Simulation summary

CuCo2O4 [I41/amd] | r2SCAN+U | mass density 6.34 g cm⁻³ | decomposition energy (negative if stable) 21 meV per atom
BaAgSn₂S₆ [C2/c, #15] | r2SCAN+rVV10 (remark: elastically unstable) | mass density 4.34 g cm⁻³